Calculated properties

We ran r2SCAN+rVV10 on Tl3HgBr5 (space group P4/mmm) and found that its crystallographic density Dx is 7.30 g/cm³, its energy relative to competing phases is 28 meV/atom and its atomisation energy per atom is 2.50 eV atom⁻¹.
We ran r2SCAN on LaRu3Si2 (space group P6/mmm) and found that its crystallographic density Dx is 8.27 g/cm³, its energy relative to competing phases is 94 meV/atom, its atomisation energy per atom is 6.05 eV atom⁻¹ and its DOS(EF) is 0.26 per eV per atom.
When LiTlTeO3 (space group R3m) is calculated with r2SCAN, the crystallographic density Dx is 5.86 g/cm³, the energy relative to competing phases is 118 meV/atom and the atomisation energy per atom is 3.67 eV atom⁻¹.
We ran r2SCAN on NaUVO6 (space group P21/c) and found that its crystallographic density Dx is 5.22 g/cm³, its energy relative to competing phases is -14 meV/atom and its atomisation energy per atom is 5.99 eV atom⁻¹.
When CrSe (space group P42/mmc) is calculated with r2SCAN, the crystallographic density Dx is 4.56 g/cm³, the energy relative to competing phases is 151 meV/atom and the atomisation energy per atom is 3.58 eV atom⁻¹. Experiment gives CrSe (P63/mmc) a density of 6.1 g/cm³.
We ran r2SCAN on ScCuSi (space group P-62m) and found that its crystallographic density Dx is 4.90 g/cm³, its energy relative to competing phases is -55 meV/atom, its atomisation energy per atom is 4.89 eV atom⁻¹ and its DOS(EF) is 0.16 per eV per atom. Experimentally, it has a density of 4.85 g/cm³ (Fe2P type, X-ray density, X-ray powder diffraction).
We ran r2SCAN on CeCo3Al6 (space group Cmcm) and found that its crystallographic density Dx is 5.19 g/cm³, its energy relative to competing phases is 47 meV/atom, its atomisation energy per atom is 4.43 eV atom⁻¹ and its DOS(EF) is 0.41 per eV per atom.
When Ba3(PO4)2 (space group R-3m) is calculated with r2SCAN, the crystallographic density Dx is 5.22 g/cm³, the energy relative to competing phases is -157 meV/atom and the atomisation energy per atom is 5.89 eV atom⁻¹. Experimentally, it has a density of 5.25 g/cm³.
When Hf2Zr3Sb4 (space group P63/mcm) is calculated with r2SCAN, the crystallographic density Dx is 9.37 g/cm³, the atomisation energy per atom is 5.12 eV atom⁻¹ and the DOS(EF) is 0.64 per eV per atom.
When W2TcAlSi5 (space group I4mm) is calculated with r2SCAN, the crystallographic density Dx is 8.71 g/cm³, the energy relative to competing phases is 16 meV/atom, the atomisation energy per atom is 5.88 eV atom⁻¹ and the DOS(EF) is 0.07 per eV per atom.